DFT results

When Ba₃In₂O₅Cl₂ [I4/mmm, tetragonal] is calculated with r2SCAN+rVV10, the volumetric mass density is 5.88 g/cm3 and the cohesive energy E_c is 5.00 eV atom⁻¹.
When KLaPd4 [F-43m] is calculated with r2SCAN meta-GGA, the volumetric mass density is 8.46 g/cm3, the cohesive energy E_c is 4.07 eV atom⁻¹ and the DOS at the Fermi level is 0.286 per eV per atom.
When CaO [F-43m] is calculated with r2SCAN meta-GGA, the volumetric mass density is 2.63 g/cm3 and the cohesive energy E_c is 5.43 eV atom⁻¹. Measurements on CaO (Fm-3m) find a cohesive energy of 1062.5 kJ/mol (298 K, enthalpy of atomisation at 298.15 K). Measurements on CaO (lime, cubic, Fm-3m) find a density of 3.32 g/cm³.
When lithium cobalt oxide [P1̄, triclinic] is calculated with r2SCAN meta-GGA, the volumetric mass density is 5.10 g/cm3, the formation energy ΔE_cp relative to the most competing phases is 90 meV per atom and the cohesive energy E_c is 4.66 eV atom⁻¹. In the lab, LiCoO2 (layered rhombohedral, R-3m) shows a density of 5.05 g/cm³.
When KNaLaTaO₅ [P4/nmm, tetragonal] is calculated with r2SCAN meta-GGA, the volumetric mass density is 5.51 g/cm3, the formation energy ΔE_cp relative to the most competing phases is -39 meV per atom and the cohesive energy E_c is 6.11 eV atom⁻¹.
When ordered Cs₀.₅K₀.₅VF₃ [P6₃/mmc, hexagonal] is calculated with r2SCAN+U, the volumetric mass density is 4.05 g/cm3 and the formation energy ΔE_cp relative to the most competing phases is 44 meV per atom.
When Hg₅As₂I₄ [I4̄, tetragonal] is calculated with r2SCAN+rVV10, the volumetric mass density is 7.24 g/cm3, the formation energy ΔE_cp relative to the most competing phases is 15 meV per atom and the cohesive energy E_c is 1.64 eV atom⁻¹.
We ran r2SCAN meta-GGA on Li₃AuN₄ [R3̄m, rhombohedral] and found that its volumetric mass density is 5.24 g/cm3, its cohesive energy E_c is 3.73 eV atom⁻¹ and its DOS at the Fermi level is 0.245 per eV per atom.